DFT results

Sr2NiGe3 (space group Fmmm) by GGA-PBEsol -> ρ$_{calc}$ 5.44 g/cc, total density of states (TDOS) at E$_{F}$ 0.45 per eV per atom
monoclinic GaAlTe$_{3}$ (space group Cc, #9), holes in the valence band by r2SCAN + SOC (remark: The undoped crystal's own electrons and holes change the coefficient by 10 μV/K or more up to 10¹⁸ per cm³ at 900 K, and the second set's often at heavier doping and lower temperature too. Those values hang on the gap, and on giving electrons and holes the same relaxation time. r2SCAN usually makes a gap too narrow. HSE06 gives these bands a gap of 1.23 eV) -> thermopower at 600 K for a doping level of 1e+18 cm⁻³ 554 μV K⁻¹, thermopower at 600 K for a doping level of 1e+19 cm⁻³ 359 μV K⁻¹, thermopower at 600 K for a doping level of 1e+20 cm⁻³ 187 μV K⁻¹, thermopower at 600 K for a doping level of 1e+21 cm⁻³ 74 μV K⁻¹
tetragonal Hf$_{2}$RhGa$_{2}$ (space group P4/mbm, #127) by r²SCAN -> Hf 5d electron count per atom (filled states) 3.0, DOS-weighted average of E − E$_{F}$ over occupied Hf 5d states -2.31 eV, Rh 4d electron count per atom (filled states) 8.2, DOS-weighted average of E − E$_{F}$ over occupied Rh 4d states -2.56 eV, Ga 4s electron count per atom (filled states) 1.0, DOS-weighted average of E − E$_{F}$ over occupied Ga 4s states -7.22 eV
tetragonal Ru$_{2}$NiGeSi$_{2}$ (space group P4/mmm, #123) by rMS-RPBEl -> E$_{f}$ -0.44 eV/atom
a-Ge$_{44}$Si$_{16}$Se$_{40}$ (at.%) by r2SCAN with HSE06's shift (remark: a learned potential made the glass; this method failed a lab check: Tauc gap, between like materials) -> calculated E$_{Tauc}$ 0.919 eV
orthorhombic Ti$_{2}$VAl (space group Cmcm, #63) by r²SCAN -> color coordinate L* 78, CIELAB a* 2, CIELAB yellow-blue coordinate b* -1, CIE 1976 a,b chroma 2
hexagonal ScMn$_{6}$Si$_{6}$ (space group P6/mmm, #191), (20$\bar{2}$1)-oriented surface by r²SCAN -> γ$_{surf}$ 1.99 J/m²
Tl2AgHg2Br8 (space group C2/m) by r2SCAN+rVV10 -> imaginary part of the dielectric constant due to interband transitions at 0.5 eV 0.00, imaginary part of the dielectric constant due to interband transitions at 0.75 eV 0.00, imaginary part of the dielectric constant due to interband transitions at 1 eV 0.15, imaginary part of the dielectric constant due to interband transitions at 1.25 eV 2.4, imaginary part of the dielectric constant due to interband transitions at 1.5 eV 1.6, imaginary part of the dielectric constant due to interband transitions at 2 eV 1.1
monoclinic BaMnB$_{2}$O$_{5}$ (space group P2$_{1}$/c, #14) by r2SCAN+U -> G 34.2 GPa, Young's modulus (Y) 89.3 GPa, Poisson coefficient 0.31, ρ$_{calc}$ 4.17 g/cc, bulk modulus B 73.8 GPa, universal anisotropy factor A$_{U}$ 0.55
AuGaTeSe (space group Cc) by r2SCAN+rVV10 -> calculated E$_{g}$ 1.53 eV
triclinic Mo$_{8}$O$_{15}$N (space group P$\bar{1}$, #2) by r²SCAN -> bulk modulus B$_{0}$ 275 GPa
La4In3 (space group R-3) by GGA-PBEsol -> calculated E$_{g}$ 0.00 eV
tetragonal Rh$_{4}$Cu$_{2}$In$_{2}$BC (space group I4/mmm, #139) by PET-OMat-S (machine-learned potential) -> VRH shear modulus G 51.67 GPa, Hill-averaged Young's modulus 141.0 GPa, C$_{11}$ 312.8 GPa, C$_{12}$ 142.8 GPa, C$_{13}$ 103.4 GPa, C$_{33}$ 252.2 GPa
monoclinic Cs$_{2}$HgCdBr$_{6}$ (space group P2$_{1}$/c, #14) by r2SCAN+rVV10 -> nearest-neighbour Hg–Br distance 2.69 Å, nearest-neighbour Cd–Br distance 2.71 Å, nearest-neighbour Cs–Br distance 3.71 Å
Cd2Zn3STe4 (space group R3m) by Stillinger-Weber (force field) -> bulk modulus B$_{0}$ 52 GPa
rhombohedral ScCl (space group R$\bar{3}$m, #166), 2D form, 1 monolayer by r2SCAN+D3(BJ) -> cleaving energy 0.26 J/m²
monoclinic Sn$_{4}$TeS$_{3}$ (space group Pm, #6) by HSE06 + SOC -> 600 K thermoelectric power (TEP) without doping 77 μV K⁻¹
VNi$_{3}$(101) [I4/mmm]/CuBSe$_{2}$(103) [I$\bar{4}$2d] by r2SCAN+rVV10 with HSE06 band edges (remark: this method failed a lab check: a barrier's change between two metals on one substrate) -> φ$_{Bn}$ 1.56 eV, φ$_{Bp}$ 0.785 eV
NdTe(100) [Fm$\bar{3}$m] on BeO(10$\bar{1}$0) [P6$_{3}$mc] by r2SCAN+rVV10 -> shortest distance across the interface 2.54 Å, potential step due to the interface dipole 0.682 eV
monoclinic Tl$_{3}$CuZn$_{2}$F$_{9}$ (space group C2/m, #12) by r²SCAN -> E$_{f}$ -2.19 eV/atom
chalcopyrite ZnSnAs$_{2}$ (space group I$\bar{4}$2d, #122) by HSEsol -> C$_{33}$ 101 GPa, C$_{44}$ 48.4 GPa, C$_{66}$ 48.1 GPa
trigonal GdInI (space group P$\bar{3}$m1, #164) by r2SCAN+rVV10 -> EFG V$_{zz}$ (Gd) 2.70 ×10²¹ V/m², asymmetry parameter of the electric field gradient at Gd 0.07, Gd NQCC (absolute value) 82.8 MHz, highest Gd NQR frequency 41.4 MHz, EFG V$_{zz}$ (In) -0.70 ×10²¹ V/m², asymmetry parameter of the electric field gradient at In 0.47
orthorhombic K$_{2}$Li$_{2}$TiSe$_{4}$ (space group C222, #21), at the lattice parameters of K$_{2}$Li$_{2}$TiTe$_{4}$ by r²SCAN (remark: without LO-TO splitting) -> highest-frequency Γ mode without LO–TO splitting 375 cm⁻¹
LaPtSbO6 (space group P-31m) by GGA-PBEsol -> volume 14.0 Å3/atom
trigonal Zr$_{3}$Pt$_{2}$NiGe$_{3}$ (space group P3m1, #156), (11$\bar{2}$0) in-plane biaxial strain of +1% by HSE -> strain along the (11$\bar{2}$0) plane normal -0.794 %
LaYZn₂Ge₂ (space group P6₃/mmc) by r²SCAN -> volume-normalized absorption cross section of a small nanosphere in water (400–700 nm) 14 μm²/μm³, volume-normalized absorption cross section of a small nanosphere in water (700–1350 nm) 4.0 μm²/μm³
KBiS2 (space group R-3m) by r2SCAN+rVV10 -> ρ$_{calc}$ 4.83 g/cc, energy above the convex hull of competing phases -74 meV atom⁻¹, cohesive energy per atom 3.36 eV/atom
monoclinic C$_{8}$H$_{18}$N$_{2}$NiO$_{6}$ (space group P2$_{1}$, #4) by r2SCAN+rVV10 -> E above hull 86 meV atom⁻¹, cohesive energy per atom 4.42 eV/atom, ρ$_{calc}$ 1.82 g/cc
trigonal Y$_{3}$Sb$_{2}$S (space group P$\bar{3}$m1, #164) by r2SCAN+rVV10 -> Fermi-level density of states g(E$_{F}$) in the presence of SOC 0.27 per eV per atom
RuAl(110) [Pm$\bar{3}$m] on SrMg$_{2}$As$_{2}$(0001) [P$\bar{3}$m1], fit 3 by r2SCAN+rVV10 (remark: this method failed a lab check: work of separation) -> work of separation W$_{sep}$ 1.61 J/m²
Pd3PtGe2 (space group Ibam) by r²SCAN -> calculated band gap including spin-orbit coupling 0.00 eV
Fr2Tl2Pb (space group C2/c) by r²SCAN -> N(E$_{F}$) 0.25 per eV per atom